We ran r2SCAN+rVV10 on Ca2Ba2P2O (I4/mmm, No. 139) and found that its rms displacement along one axis at 0 K (Ba) is 0.040 Å, its rms displacement along one axis at 0 K (Ca) is 0.051 Å, its rms displacement along one axis at 0 K (P) is 0.055 Å and its rms displacement along one axis at 0 K (O) is 0.060 Å.
We ran r2SCAN on Mn3Al10 (P63/mmc) and found that its rms displacement along one axis at 0 K (Mn) is 0.039 Å and its rms displacement along one axis at 0 K (Al) is 0.053 Å.
When fcc iridium (Fm-3m, No. 225) is calculated with r2SCAN, the rms displacement along one axis at 0 K (Ir) is 0.025 Å.
When Mg2AlTaN4 (Pmn21) is calculated with r2SCAN, the rms displacement along one axis at 0 K (Mg) is 0.049 Å, the rms displacement along one axis at 0 K (Al) is 0.043 Å, the rms displacement along one axis at 0 K (Ta) is 0.027 Å and the rms displacement along one axis at 0 K (N) is 0.051 Å.
We ran r2SCAN+U on Ca3ZnCoO6 (C2/c) and found that its rms displacement along one axis at 0 K (Ca) is 0.046 Å, its rms displacement along one axis at 0 K (Zn) is 0.043 Å, its rms displacement along one axis at 0 K (Co) is 0.033 Å and its rms displacement along one axis at 0 K (O) is 0.056 Å.
We ran r2SCAN+U on MnNaRb2O4 (P21/m, No. 11) and found that its rms displacement along one axis at 0 K (Rb) is 0.053 Å, its rms displacement along one axis at 0 K (Na) is 0.063 Å, its rms displacement along one axis at 0 K (Mn) is 0.043 Å and its rms displacement along one axis at 0 K (O) is 0.071 Å.
We ran r2SCAN+rVV10 on MgY2Se4 (Fd-3m, No. 227) and found that its rms displacement along one axis at 0 K (Y) is 0.042 Å, its rms displacement along one axis at 0 K (Mg) is 0.060 Å and its rms displacement along one axis at 0 K (Se) is 0.044 Å.
When Nb8SrO14 (Pbam, No. 55) is calculated with r2SCAN, the rms displacement along one axis at 0 K (Sr) is 0.049 Å, the rms displacement along one axis at 0 K (Nb) is 0.031 Å and the rms displacement along one axis at 0 K (O) is 0.054 Å.